First-principles data

r2SCAN predicts that monoclinic intermetallic Y$_4$Au$_5$Zn$_3$ (space group Pm, No. 6) has a resistivity times mean free path along worst axis of 25.7 ×10⁻¹⁶ Ω m².
r2SCAN gives trigonal intermetallic YMgPd$_2$Ga$_2$ (space group P$\bar{3}$m1, No. 164) a resistivity times mean free path along worst axis of 13.7 ×10⁻¹⁶ Ω m².
r2SCAN gives orthorhombic intermetallic BaAg$_5$Ga$_2$ (space group Immm, No. 71) a resistivity times mean free path along worst axis of 23.3 ×10⁻¹⁶ Ω m².
r2SCAN predicts that tetragonal strontium palladium tin germanide Sr$_2$Pd$_3$Sn$_4$Ge (space group P$\bar{4}$m2, No. 115) has a resistivity times mean free path along worst axis of 60.5 ×10⁻¹⁶ Ω m².
r2SCAN gives monoclinic intermetallic Ca$_2$Ir$_2$In$_3$Al (space group Cm, No. 8) a resistivity times mean free path along worst axis of 34.1 ×10⁻¹⁶ Ω m².
r2SCAN gives millerite (nickel(II) sulfide) (space group R3m, No. 160) a resistivity times mean free path along worst axis of 79.8 ×10⁻¹⁶ Ω m².
r2SCAN predicts that Cu2InGa3 (space group P-4m2) has a resistivity times mean free path along worst axis of 9.36 ×10⁻¹⁶ Ω m².
r2SCAN gives trigonal intermetallic HfTa$_3$Cr$_8$ (space group P3m1, No. 156) a resistivity times mean free path along worst axis of 17.7 ×10⁻¹⁶ Ω m².
r2SCAN gives monoclinic intermetallic Pd$_4$PtBi$_2$ (space group C2/m, No. 12) a resistivity times mean free path along worst axis of 29.0 ×10⁻¹⁶ Ω m².
r2SCAN gives hexagonal platinum telluride Pt$_2$Te (space group P6$_3$/mmc, No. 194) a resistivity times mean free path along worst axis of 12.6 ×10⁻¹⁶ Ω m².
r2SCAN gives Sc5O (space group C2/c) a resistivity times mean free path along worst axis of 49.5 ×10⁻¹⁶ Ω m² and a spin polarisation of current of 4 %.
r2SCAN predicts that orthorhombic yttrium gallium arsenide Y$_2$GaAs (space group Cmcm, No. 63) has a resistivity times mean free path along worst axis of 143 ×10⁻¹⁶ Ω m².
r2SCAN predicts that orthorhombic intermetallic FeNi$_2$ (space group Cmcm, No. 63) has a resistivity times mean free path along worst axis of 12.4 ×10⁻¹⁶ Ω m² and a spin polarisation of current of 59 %.
r2SCAN gives rhombohedral intermetallic Ba$_2$IrCuGa$_6$ (space group R$\bar{3}$m, No. 166) a resistivity times mean free path along worst axis of 26.7 ×10⁻¹⁶ Ω m².
r2SCAN predicts that tetragonal intermetallic Zr$_3$Zn$_2$In (space group P4/mmm, No. 123) has a resistivity times mean free path along worst axis of 30.6 ×10⁻¹⁶ Ω m².
r2SCAN predicts that monoclinic chromium titanium selenide Cr$_2$TiSe$_4$ (space group Cm, No. 8) has a resistivity times mean free path along worst axis of 161 ×10⁻¹⁶ Ω m² and a spin polarisation of current of 100 %.